Computed values

GAM gives TiSi3NbC5 (P3m1) (+0.5% uniaxial strain along [0001]) a mean atomic volume of 11.6 Å³/atom.